PdCoCr2 (P4/mmm)
functional: PBE
remark: doubtful
volume of the unit cell (Z = 1): 48.69 Å³

vacancy-ordered double perovskite cesium hafnium bromide
functional: r2SCAN
unit cell volume: 1319 Å³
number of formula units Z: 4
volume per atom: 36.65 Å³

Pt5RaSi12 (C2/m)
functional: r2SCAN
volume of the conventional unit cell (72 atoms): 1234 Å³

Hf2P (P-62m)
functional: PBEsol
unit cell volume (9 atoms): 156.8 Å³

ZrCu6Al (P4/mmm)
functional: rMS-RPBEl
unit cell volume (Z = 1): 107.4 Å³

SrYIn (I4/mmm)
functional: r2SCAN
unit-cell volume (Z = 4): 430.4 Å³

Au8AgZn6 (R-3)
functional: PET-OMat-S (machine-learned potential)
cell volume (hexagonal axes, 45 atoms): 804.1 Å³

Fe2Ca3Si3O12 (Ia-3d)
functional: RPBE
conventional cell volume: 1870 Å³
number of formula units Z: 8

Fe4Co2SnSi (P-4m2)
functional: r2SCAN
volume of the conventional unit cell: 96.72 Å³
number of formula units Z: 1
volume per atom: 12.09 Å³

Zr2PdAs3 (P-4m2)
functional: PET-MAD-S 1.6 (machine-learned potential)
volume of the conventional unit cell (Z = 1): 114.2 Å³

RuSi64 (P-43m)
functional: r2SCAN
conventional cell volume (65 atoms): 1294 Å³

Mn4BaO8 (R-3m)
functional: WC
unit cell volume (hexagonal axes, Z = 3): 515.0 Å³
volume per atom: 13.21 Å³

AuSbO2 (P63/mmc)
functional: PBEsol
unit cell volume: 136.1 Å³
number of formula units Z: 2

NbRh2 (Cmcm)
functional: HSE06
volume of the conventional unit cell (12 atoms): 177.9 Å³
volume per atom: 14.83 Å³

WTaC2 (P3m1)
functional: PET-MAD-S 1.6 (machine-learned potential)
conventional cell volume: 53.52 Å³
number of formula units Z: 1

BiSnCd (R-3m)
functional: r2SCAN
volume of the conventional unit cell (hexagonal axes, Z = 6): 652.9 Å³

Sn2CdPbSb4 (I-4)
functional: r2SCAN
conventional cell volume: 607.9 Å³
number of atoms in the cell: 16
volume per atom: 37.99 Å³

Mo3NbHf2 (R-3m)
functional: PET-MAD-S 1.6 (machine-learned potential)
unit cell volume (hexagonal axes): 330.6 Å³
number of formula units Z: 3

GaPtBa (P213)
functional: r2SCAN
volume of the conventional unit cell: 324.1 Å³
number of formula units Z: 4

La7Sr (Immm)
functional: PBEsol
conventional cell volume: 578.1 Å³
number of atoms in the cell: 16

VHfB2 (Pmn21)
functional: r2SCAN
volume of the conventional unit cell (8 atoms): 87.60 Å³
volume per atom: 10.95 Å³

palladium disulfide (PdS2) (P63/mmc)
functional: LDA
unit-cell volume (Z = 2): 116.1 Å³

manganese ferrite (MnFe2O4) (I-42m)
functional: r2SCAN+U
conventional cell volume: 193.9 Å³
number of formula units Z: 2
volume per atom: 13.85 Å³

half-Heusler SnPtTi (F-43m)
functional: HSE06
unit cell volume (Z = 4): 234.5 Å³